DFT results

Compound  Space group  Theory  Result
Cu3MoCl6  No. 157  r²SCAN+rVV10  cell volume V (20 atoms) 427.8 Å³
AcTiO3  No. 166  r²SCAN+U  cell volume V (hexagonal axes) 195.4 Å³; number of atoms in the cell 15
Ba2CuWO6  No. 12  r²SCAN  cell volume V (40 atoms) 556.4 Å³
BaCdS2  Pnma  r²SCAN+rVV10  cell volume V 421.0 Å³; number of atoms in the cell 16; volume per atom 26.31 Å³
TaPtSe3Te  No. 8  r²SCAN+D3(BJ)  cell volume V 282.4 Å³; number of formula units Z 2
NaLaHf2O6  Imm2  PBEsol  cell volume V (20 atoms) 262.8 Å³
Zn2NCl  No. 33  MACE-MPA-0 (machine-learned potential)  cell volume V 283.8 Å³; number of atoms in the cell 16
GeP  No. 194  r²SCAN+rVV10  cell volume V 176.7 Å³; number of formula units Z 4; volume per atom 22.09 Å³
CdPbSSe  No. 160  PBE  cell volume V (hexagonal axes, Z = 3) 302.6 Å³; volume per atom 25.21 Å³
Sr2CaF6  No. 71  r²SCAN+rVV10  cell volume V (Z = 2) 270.7 Å³
MnRhGa  P63/mmc  r²SCAN  cell volume V 85.08 Å³; number of atoms in the cell 6
Sc2TaC3  No. 164  r²SCAN  cell volume V (6 atoms) 72.24 Å³
LuPtSi  Pnma  r²SCAN  cell volume V 212.5 Å³; number of atoms in the cell 12; volume per atom 17.71 Å³
rock-salt VN  No. 225  r²SCAN  cell volume V 71.36 Å³; number of atoms in the cell 8
SrMgS2O8  No. 164  HSE06  cell volume V (Z = 1) 159.4 Å³; volume per atom 13.29 Å³
MgZnGa4  No. 47  r²SCAN  cell volume V 104.8 Å³; number of formula units Z 1
CuZn2InS4  No. 82  r²SCAN  cell volume V (Z = 2) 325.4 Å³; volume per atom 20.34 Å³
TaP4  No. 15  HSE06  cell volume V (20 atoms) 340.7 Å³
Y4ScSi3  No. 140  r²SCAN  cell volume V 752.0 Å³; number of formula units Z 4; volume per atom 23.50 Å³
Ag4C2S5O  No. 1  PBEsol  cell volume V 233.4 Å³; number of formula units Z 1
Ruddlesden-Popper Sr4Fe3O10  -  r²SCAN+U  cell volume V 412.8 Å³; number of atoms in the cell 34; volume per atom 12.14 Å³
KBaLaTiO5  P4/nmm  r²SCAN  cell volume V 285.3 Å³; number of formula units Z 2; volume per atom 15.85 Å³
YScAg2Ge2  P3m1  HSE06  cell volume V 119.7 Å³; number of formula units Z 1; volume per atom 19.95 Å³
CdHgO2  No. 156  PBEsol  cell volume V 67.42 Å³; number of formula units Z 1
NaAgIn2S4  No. 82  LDA  cell volume V (Z = 2) 387.6 Å³
Ga2Al3Sb2As3  No. 8  MACE-MPA-0+D3(BJ) (machine-learned potential)  cell volume V 498.9 Å³; number of formula units Z 2
Ni2Cu3  No. 12  SG4  cell volume V 109.2 Å³; number of formula units Z 2
Hg2WO4  No. 15  r²SCANh  cell volume V 456.7 Å³; number of atoms in the cell 28
Ti3WAl2  No. 123  PBEsol  cell volume V 94.81 Å³; number of atoms in the cell 6
GeAsH  No. 156  r²SCAN+rVV10  cell volume V (Z = 1) 60.57 Å³
Bi3SbSn4O14  No. 166  PBE  cell volume V (hexagonal axes, Z = 3) 925.8 Å³
paraelectric LiNbO3  -  PBE  cell volume V (hexagonal axes) 326.0 Å³; number of atoms in the cell 30; volume per atom 10.87 Å³